MgTl2Se4 (P-42m) by PBEsol -> minimum optical phonon frequency ω$_{min}$ at the Γ point (imaginary modes negative) 35.43 cm^-1, average κ$_{L}$ at 300 K 2.443 W m-1 K-1, lattice thermal conductivity perpendicular to the c axis at 300 K 2.811 W m-1 K-1, average lattice thermal conductivity of the isotopically pure crystal at 300 K 2.467 W m-1 K-1
HfZrPtS6 (P3m1), +0.75% biaxial strain in the (0001) plane by rVV10 -> minimum optical phonon frequency ω$_{min}$ at the Γ point (imaginary modes negative) 23.27 cm^-1
Cu3Au-type VIr$_{3}$, under uniaxial strain of -1.5% in the [001] direction by optB88-vdW -> minimum optical phonon frequency ω$_{min}$ at the Γ point (imaginary modes negative) 110.7 cm^-1
Ag$_{2}$CdSe$_{4}$ (I4$_{1}$/a) by PBEsol -> minimum optical phonon frequency ω$_{min}$ at the Γ point (imaginary modes negative) 35.37 cm^-1
WTaCu$_{2}$ (P$\bar{6}$m2) by EAM (force field) -> minimum optical phonon frequency ω$_{min}$ at the Γ point (imaginary modes negative) 38.99 cm^-1
Mg$_{6}$S$_{5}$Se (P$\bar{3}$m1) by r²SCAN -> minimum optical phonon frequency ω$_{min}$ at the Γ point (imaginary modes negative) 70.14 cm^-1
TaFeCoPb (F$\bar{4}$3m) by HSE06 -> minimum optical phonon frequency ω$_{min}$ at the Γ point (imaginary modes negative) 114.4 cm^-1
WSi$_{2}$C$_{3}$ (Imm2), under uniaxial strain of -0.75% in the [001] direction by r²SCAN -> minimum optical phonon frequency ω$_{min}$ at the Γ point (imaginary modes negative) 180.5 cm^-1
BaAu2SiSe2Te2 (C2), on the lattice of BaAg2SiSe2Te2 by HSE12s -> minimum optical phonon frequency ω$_{min}$ at the Γ point (imaginary modes negative) 26.80 cm^-1
zirconium silicon telluride, 2D sheet by CHGNet 0.3.0 (machine-learned potential) -> minimum optical phonon frequency ω$_{min}$ at the Γ point (imaginary modes negative) 41.27 cm^-1
Zr$_{2}$S (P6$_{3}$/mmc), under uniaxial strain of -0.75% in the [0001] direction by HSEsol -> minimum optical phonon frequency ω$_{min}$ at the Γ point (imaginary modes negative) 89.22 cm^-1
BeZn$_{4}$SeTe$_{4}$ (Imm2) by r²SCAN -> minimum optical phonon frequency ω$_{min}$ at the Γ point (imaginary modes negative) 46.14 cm^-1, average electronic part of the relative permittivity 7.394, directionally averaged long-wavelength refractive index 2.719
RbLiMg$_{3}$O$_{4}$ (Cm) by HISS -> minimum optical phonon frequency ω$_{min}$ at the Γ point (imaginary modes negative) 102.6 cm^-1
InGa$_{4}$AlSb$_{6}$ (P3m1), under uniaxial strain of -3% in the [11$\bar{2}$0] direction by MACE-MPA-0 (machine-learned potential) -> minimum optical phonon frequency ω$_{min}$ at the Γ point (imaginary modes negative) 26.18 cm^-1
Ti$_{2}$ZrMoN$_{4}$ (P$\bar{6}$m2) by PET-OMAD-S (machine-learned potential) -> minimum optical phonon frequency ω$_{min}$ at the Γ point (imaginary modes negative) 114.0 cm^-1
CdGaAsSe (R3m) by PET-OMat-S+D3(BJ) (machine-learned potential) -> minimum optical phonon frequency ω$_{min}$ at the Γ point (imaginary modes negative) 39.12 cm^-1